The (001) face of ordered Cd0.5Zn1.5SbN3 [P21, #4] was studied in the study of adsorption in HSE06+D4 (starting from r2SCAN+rVV10's structures), where its E_ads(O) from HSE06+D4 equals 2.30 eV, its E_ads(S) from HSE06+D4 equals -0.28 eV and its HSE06+D4 adsorption energy difference (O minus S) equals 2.57 eV.
Within the study of adsorption in HSE06+D4 (starting from r2SCAN+rVV10's structures), the (001) face of KSn3As3 [Pnma, #62] is found to have an E_ads(O) from HSE06+D4 of 0.36 eV.